First-principles data

* RbZnSO₄Cl (P2₁/c, #14): DFT-r2SCAN mean Rb on-site force constant 30 N/m, mean Zn on-site force constant 174 N/m, mean S on-site force constant 1236 N/m, mean Cl on-site force constant 71 N/m, mean O on-site force constant 367 N/m
* SrFeSbO5 (C2/c): r2SCAN+U mean Sr on-site force constant 118 N/m, mean Fe on-site force constant 346 N/m, mean Sb on-site force constant 573 N/m, mean O on-site force constant 219 N/m
* KCu2VS4 (Ama2): DFT-r2SCAN mean K on-site force constant 13 N/m, mean Cu on-site force constant 100 N/m, mean V on-site force constant 383 N/m, mean S on-site force constant 154 N/m
* MnY₄OSe₆ (P6₃mc, #186): DFT-r2SCAN mean Y on-site force constant 117 N/m, mean Mn on-site force constant 65 N/m, mean O on-site force constant 143 N/m, mean Se on-site force constant 97 N/m